First-principles data

r2SCAN meta-GGA run on CuMnPt2 (P4/mmm) finished: net magnetic moment μ = 0.00 μB per atom
vdW-DF-cx run on L12 CoNi3 (Pm-3m) finished: net magnetic moment μ = 0.89 μB per atom; vs experimental value: CoNi3 (Fm-3m): saturation moment per atom = 0.9 μB (extrapolated to 0 K and infinite field, magnetic induction)
r2SCAN meta-GGA run on As2Co2Cs (I4/mmm) finished: net magnetic moment μ = 0.00 μB per atom
optB86b-vdW run on Hf3Si2 (P4/mbm) finished: net magnetic moment μ = 0.00 μB per atom